r2SCAN+rVV10 run on CdAlCl₄ [P1̄] finished: elastic constant (C11) = 21.2 GPa, elastic constant (C12) = 6.2 GPa, elastic constant (C13) = 5.0 GPa, elastic constant (C22) = 20.8 GPa, elastic constant (C23) = 6.3 GPa, elastic constant (C33) = 23.7 GPa
r2SCAN meta-GGA run on Sr₄Ca₃Pd₂ [C2/m] finished: elastic constant (C46) = -0.8 GPa
HSE06 hybrid DFT run on cubic CdS(110)/cubic CuI(110) heterostructure (remark: not checked against measurements) finished: valence offset (film less substrate) = -1.36 eV, conduction offset (film less substrate) = -1.80 eV
HSE06 hybrid DFT run on interstitial Cl atom at the GeO₂-on-Ge(111) interface, 1.79×10¹⁴/cm² (remark: another sort of site lies lower; a nearly equal site gives another shift; an idealized interface; this method failed its lab check) finished: segregation energy (from the interior of Ge) = -1.52 eV
DD-RSH-CAM run on GeSb₄S₇ [P2₁/m], Sb-on-Ge antisite (Sb(Ge)) (remark: further charges may be stable) finished: transition level above valence band (+1/-1) = 1.53 eV, transition level below conduction band (+1/-1) = 0.08 eV
HSE06 hybrid DFT run on AlW₃N₅ [Pmn2₁] finished: computed band gap = 0.00 eV
r2SCAN meta-GGA run on LaScRh2Ga2 [P-3m1], (10-10) surface, ending in RhGa over RhGa finished: work function = 4.39 eV
the study of doping limits (r2SCAN, against HSE06's band edges) run on NaCl-type BaS finished: n-type doping limit below the conduction-band bottom = -1.53 eV, p-type doping limit above the valence-band top = -0.07 eV
r2SCAN meta-GGA run on Pt4GaAl3 [R3] finished: states at the Fermi level = 0.17 per eV per atom
r2SCAN meta-GGA run on amorphous Zr₀.₉Dy₀.₁O₁.₉₅ on top of 4H-SiC (remark: a learned potential made the glass) finished: insulator density = 5.564 g/cm³, insulator's optical permittivity = 4.423
r2SCAN+rVV10 and r2SCAN run on BaGa₂SiSe₆ [P1] finished: electron Frohlich coupling = 1.86, electron polaron binding = 33 meV, electron polaron mass = 0.74 m_e, mean longitudinal polar phonon = 17 meV
r2SCAN meta-GGA run on thortveitite-type Zn₂P₂O₇ finished: formation energy = -2.18 eV/atom; vs lab value: Zn2P2O7 (C2/c): formation enthalpy = -600 kcal/mol (single crystal, 298.15 K)
DFT (PBEsol) run on FeCo₂PtNi₄ [P4/mmm], Ag atom occupying a Pt lattice site (Ag(Pt)), site fraction 1/4 finished: density of states within about 0.4 eV of the Fermi level = 1.143 states/eV per atom, spin polarisation near the Fermi level = -59.41 %, net spin moment of the cell = 35.95 μB, largest spin moment on one atom = 2.773 μB
r2SCAN meta-GGA run on Ce₃CuGeS₇ [P6₃] finished: field gradient Vzz (Cu) = 7.76 ×10²¹ V/m², field gradient's asymmetry (Cu) = 0.00, quadrupole coupling size (Cu) = 41.3 MHz, highest NQR line (Cu) = 20.7 MHz, field gradient Vzz (Ge) = -1.93 ×10²¹ V/m², field gradient's asymmetry (Ge) = 0.00
r2SCAN meta-GGA run on ThCr2Si2-type TbIr₂Si₂ finished: bulk modulus = 189 GPa
r2SCAN+D3(BJ) run on Ag₂SnCl₆ [R3̄] finished: volume = 24.0 Å³/atom